DFT results

| Compound | Symmetry | Method | Result |
|---|---|---|---|
| Ru3ScZr2 | P4/mmm | r2SCAN | E_hull 8 meV per atom; E_coh per atom 6.44 eV per atom; DOS at E_F 0.30 per eV per atom; bare Sommerfeld coefficient 4.26 mJ/(mol K²); ρ_calc 8.63 g/cm3 |
| Ir3MgSb4Sr2 | P-4m2 | r2SCAN | E_hull 95 meV per atom; E_coh per atom 4.30 eV per atom; DOS at E_F 0.47 per eV per atom; bare Sommerfeld coefficient 11.0 mJ/(mol K²); ρ_calc 9.07 g/cm3; energy of formation including the spin-orbit interaction -0.600 eV per atom |